{"compound": "rock-salt InAs", "space_group": "Fm-3m", "method": "OFR2", "electronic density of states near the Fermi level (within about 0.4 eV) [states/eV per atom]": 0.513}
{"compound": "ZrTaV2Ge2", "space_group": "#99", "method": "DFT-HSE06", "electronic density of states near the Fermi level (within about 0.4 eV) [states/eV per atom]": 0.308}
{"compound": "Ag2Cr3TaS8", "space_group": "#166", "system": "neutral Ag on the S site (AgS) (next to 1 Ag and 3 Cr), periodic cell with 28 atoms", "method": "AM05", "electronic density of states near the Fermi level (within about 0.4 eV) [states/eV per atom]": 0.287, "degree of spin polarisation around EF [%]": 6.49, "net spin magnetization integrated over the cell [Bohr magnetons]": 16.95, "largest on-site spin moment [Bohr magnetons]": 2.824}
{"compound": "IrRh4Al5", "space_group": "P4/mmm", "method": "DFT-r2SCAN", "electronic density of states near the Fermi level (within about 0.4 eV) [states/eV per atom]": 0.292}
{"compound": "Hf3TaSe8", "space_group": "#164", "system": "neutral native Ta interstitial (Ta_i), periodic cell with 36 atoms", "method": "rev-vdW-DF2", "electronic density of states near the Fermi level (within about 0.4 eV) [states/eV per atom]": 0.382}
{"compound": "VPt2S6", "space_group": "#148", "system": "ferromagnetic", "method": "r2SCAN+rVV10", "electronic density of states near the Fermi level (within about 0.4 eV) [states/eV per atom]": 0.433, "degree of spin polarisation around EF [%]": 66.10, "largest on-site spin moment [Bohr magnetons]": 1.347}
{"compound": "WZr4TiN6", "space_group": "P4mm", "method": "r2SCAN+D3(BJ)-ATM", "electronic density of states near the Fermi level (within about 0.4 eV) [states/eV per atom]": 0.422}
{"compound": "SrLa4", "space_group": "#139", "method": "HSEsol", "electronic density of states near the Fermi level (within about 0.4 eV) [states/eV per atom]": 1.198}
{"compound": "Y8AuGe5", "space_group": "#82", "method": "DFT-PBEsol", "electronic density of states near the Fermi level (within about 0.4 eV) [states/eV per atom]": 0.571}
{"compound": "Pb3Si13", "space_group": "#160", "system": "uniaxially strained by +3% along [0001], zero transverse strain", "method": "DFT-PBEsol", "electronic density of states near the Fermi level (within about 0.4 eV) [states/eV per atom]": 0.204, "elastic strain energy [meV atom⁻¹]": 8.070, "uniaxial stress σ (positive in tension) [GPa]": 3.511}
{"compound": "Ag4Cu3", "space_group": "R3m", "system": "neutral Ag interstitial, 28-atom cell", "method": "DFT-r2SCAN", "electronic density of states near the Fermi level (within about 0.4 eV) [states/eV per atom]": 0.269}
{"compound": "Y4SeS2", "space_group": "#166", "system": "Br incorporated on the S sublattice (BrS), site fraction 1/8", "method": "DFT-HSE06", "electronic density of states near the Fermi level (within about 0.4 eV) [states/eV per atom]": 0.461}
{"compound": "full-Heusler FeCo2Ge", "system": "Ru incorporated on the Ge sublattice (RuGe), site fraction 1/8", "method": "DFT-r2SCAN", "electronic density of states near the Fermi level (within about 0.4 eV) [states/eV per atom]": 0.324, "degree of spin polarisation around EF [%]": -4.54, "net spin magnetization integrated over the cell [Bohr magnetons]": 51.86, "largest on-site spin moment [Bohr magnetons]": 3.181}
{"compound": "BaZn6Si2", "space_group": "P4/mmm", "system": "Cd substituting for Zn (12-fold site), 1 in 24", "method": "r2SCAN+D4", "electronic density of states near the Fermi level (within about 0.4 eV) [states/eV per atom]": 0.247}
{"compound": "ordered Hf0.5Zr0.5C", "space_group": "#156", "method": "OFR2", "electronic density of states near the Fermi level (within about 0.4 eV) [states/eV per atom]": 0.146}
{"compound": "Ta8Ru3Zn", "space_group": "P4/mmm", "method": "BEEF-vdW", "electronic density of states near the Fermi level (within about 0.4 eV) [states/eV per atom]": 0.779}